Calculated properties

crystal & symmetry & functional & remark & theoretical E$_{onset}$ − E$_g$ [eV] & threshold energy for direct absorption of 10 per micrometer [eV] & direct-transition absorption coefficient α(589 nm) [per μm] & ideal solar cell efficiency for a 0.5 μm thick absorber with direct absorption only [%] \\
\hline
Hg2Co3O8 & P-1 & r2SCAN+U shifted to the HSE06 gap & - & 0.20 & 2.23 & 0.00 & 17.7 \\
Ca$_2$S$_4$Sn & Cmmm & r2SCAN+rVV10 shifted to the HSE06 gap & - & 0.24 & 3.47 & 0.19 & 15.3 \\
Ra2MgAs2 & Ibam & r2SCAN+rVV10 shifted to the HSE06 gap & - & 0.11 & 2.28 & 4.7 & 28.5 \\
La2ZnRuO6 & R-3 & r2SCAN shifted to the HSE06 gap & - & 0.21 & 2.09 & 18 & 9.8 \\
RbTl2AuO2 & Pnnm & r2SCAN+rVV10 shifted to the HSE06 gap & - & 0.22 & 2.86 & 2.7 & 23.9 \\
BaInO$_6$SrW & C2/c & r2SCAN+U shifted to the HSE06 gap & - & 1.39 & 4.50 & 0.23 & 7.8 \\
AsSe6IF6 & P2/c & r2SCAN+rVV10 shifted to the HSE06 gap & - & 0.07 & 2.44 & 0.00 & 14.5 \\
Cs$_2$GdTbTe$_4$ & P$\bar{3}$m1 & r2SCAN+rVV10 shifted to the HSE06 gap & 4f levels left out & 0.58 & 2.79 & 0.17 & 12.1 \\
BrI & Cmcm & r2SCAN+rVV10 shifted to the HSE06 gap & - & 0.22 & 2.94 & 0.00 & 11.2 \\
ordered W$_{0.25}$Mo$_{0.75}$Te$_{0.5}$Se$_{1.5}$ & P3m1 & r2SCAN+rVV10 shifted to the HSE06 gap & - & 0.60 & 1.76 & 21 & 16.6 \\
Cu$_2$SSeTeZr & C2/m & r2SCAN shifted to the HSE06 gap & - & 0.25 & 1.82 & 18 & 20.7 \\
CaLaFeCrO6 & Pc & r2SCAN+U shifted to the HSE06 gap & - & 0.02 & 2.32 & 0.00 & 18.7 \\